Computed values

PET-OMAD-S (machine-learned potential) predicts that VCr (Pm-3m) has an α_V/3 (300 K) of 8.919 10⁻⁶/K, a Grüneisen parameter at 300 K of 1.786, a heat capacity at constant pressure (300 K) of 45.56 J/(mol K) and an entropy (298.15 K) of 50.20 J/(mol K).

GGA-PBEsol predicts that Sr2NBr (R-3m) has an α_V/3 (300 K) of 16.49 10⁻⁶/K, a Grüneisen parameter at 300 K of 1.536, a heat capacity at constant pressure (300 K) of 95.64 J/(mol K) and an entropy (298.15 K) of 142.24 J/(mol K).

GGA-PBEsol predicts that Li2HF (C2/m) (remark: doubtful) has an α_V/3 (300 K) of 30.54 10⁻⁶/K, a Grüneisen parameter at 300 K of 1.393, a heat capacity at constant pressure (300 K) of 69.44 J/(mol K) and an entropy (298.15 K) of 53.64 J/(mol K).

PET-OMAD-S (machine-learned potential) gives YScV2O8 (I-4m2) an α_V/3 (300 K) of 5.693 10⁻⁶/K, a basal-plane linear expansion coefficient α_⊥ at 300 K of 2.792 10⁻⁶/K, a CTE ∥ c at 300 K of 11.49 10⁻⁶/K, a Grüneisen parameter at 300 K of 0.954, a heat capacity at constant pressure (300 K) of 224.4 J/(mol K) and an entropy (298.15 K) of 230.8 J/(mol K).